When Cr on the Al site (Cr(Al)) in tetragonal AgCd2AlTe4 (No. 121) is calculated with HSE06, the charge-state transition level (1+/0) referenced to the VBM is 0.07 eV, the charge-state transition level (1+/0) under the CBM is 1.76 eV, the charge-state transition level (0/1−) referenced to the VBM is 0.72 eV and the charge-state transition level (0/1−) under the CBM is 1.10 eV.